When PoSe2 (C2/m, no. 12) is calculated with HSE06+D3, the cell volume (Z = 2) is 177.5 Å³.

We ran PBE on wurtzite ZnSe (P63mc) and found that its volume of the unit cell is 94.48 Å³, its number of atoms in the cell is 4 and its volume per atom is 23.62 Å³.

When YAl2P (P6222, no. 180) is calculated with PET-OMat-S (machine-learned potential), the unit cell volume is 245.5 Å³, the number of atoms in the cell is 12 and the volume per atom is 20.46 Å³.

We ran SevenNet-0+D3(BJ) (machine-learned potential) on KCuO (I4/mmm, no. 139) and found that its unit cell volume is 461.2 Å³, its number of formula units Z is 8 and its volume per atom is 19.22 Å³.

We ran r2SCAN on CoAl6Si2 (P-62m) and found that its volume of the unit cell is 136.0 Å³, its number of formula units Z is 1 and its volume per atom is 15.11 Å³.

When WMoO6 (P4cc) is calculated with PBEsol, the volume of the unit cell is 215.6 Å³ and the number of formula units Z is 2.

When Ag4B3C (P-6m2, no. 187) is calculated with SevenNet-0 (machine-learned potential), the unit cell volume (8 atoms) is 100.9 Å³.

We ran GAM on KBaTi2O6 (Fm-3m, no. 225) (remark: doubtful) and found that its unit-cell volume is 518.4 Å³ and its number of formula units Z is 4.

We ran PBEsol on Ru3AgCu4 (Cm, no. 8) and found that its volume of the conventional unit cell (Z = 2) is 207.7 Å³.

When NiAs-type SnCu is calculated with HISS, the volume of the unit cell (4 atoms) is 74.81 Å³.

We ran PET-OMAD-S (machine-learned potential) on Pd5Cu (P4/mmm, no. 123) and found that its cell volume V (6 atoms) is 84.16 Å³.

When TaNb3Pt8 (Immm, no. 71) is calculated with r2SCAN, the cell volume is 389.2 Å³ and the number of atoms in the cell is 24.

We ran SevenNet-l3i5 (machine-learned potential) on Nb5W4Co (P4/mmm, no. 123) and found that its volume of the conventional unit cell (Z = 1) is 167.0 Å³ and its volume per atom is 16.70 Å³.

When Li6NSb (P-6m2) is calculated with PBEsol, the cell volume V (Z = 1) is 114.1 Å³.

We ran PBEsol on K2NaUCl6 (Fm-3m, no. 225) and found that its unit cell volume (Z = 4) is 1239 Å³.

We ran r2SCAN on La2Th2C3 (R-3m) and found that its unit-cell volume (hexagonal axes, Z = 3) is 493.7 Å³.

We ran MACE-MPA-0 (machine-learned potential) on LaLuO3 (R-3c, no. 167) and found that its unit cell volume (hexagonal axes, Z = 6) is 442.6 Å³.

We ran r2SCAN on tetragonal perovskite SrSnO3 and found that its volume of the unit cell is 266.4 Å³ and its number of atoms in the cell is 20.

When paraelectric CsH2PO4 is calculated with revPBE+D3, the unit cell volume is 240.5 Å³ and the number of formula units Z is 2.

We ran HSE06 on GdInSe2 (R-3m, no. 166) and found that its volume of the unit cell (hexagonal axes, 12 atoms) is 351.3 Å³.

When Sn3Ge (P-4m2, no. 115) is calculated with LDA, the volume of the conventional unit cell (4 atoms) is 120.4 Å³.

We ran r²SCANh on AgBS2 (I-42d) and found that its volume of the unit cell is 257.4 Å³, its number of atoms in the cell is 16 and its volume per atom is 16.09 Å³.

We ran optB88-vdW on HfTe2 (P63mc, no. 186) and found that its cell volume V (Z = 2) is 189.3 Å³.

When Cu3S2 (R32, no. 155) is calculated with SCAN, the unit cell volume (hexagonal axes) is 225.2 Å³ and the number of formula units Z is 3.